1. Ir<sub>4</sub>NiCr<sub>3</sub> (space group I4/mmm): r²SCAN total magnetic moment per atom 0.00 μB/atom
2. MnFe<sub>3</sub>Ta<sub>2</sub> (space group R-3m): HSEsol total magnetic moment per atom 1.50 μB/atom